DFT results

According to rVV10, Mo3S5Te [Cm] has a unit cell volume of 360.2 Å³, a number of formula units Z of 2 and a volume per atom of 20.01 Å³.
According to DFT-LDA, LiBaH$_3$ (lithium barium hydride) [Pm$\bar{3}$m, cubic] has a unit cell volume of 59.02 Å³ and a number of formula units Z of 1.